| Formula | Space group | Method | Unit cell volume (Z = 4) [Å³] |
|---|---|---|---|
| AsSe2 | No. 12 | r2SCAN | 301.0 |